First-principles data

formula, space group, theory, nearest neighbours (Ag–Br) [Å], nearest neighbours (Sr–Br) [Å], nearest neighbours (Tl–Br) [Å]
rhombohedral TlAgSr2Br6, "R3, #146", r2SCAN+rVV10, 2.86, 3.00, 3.16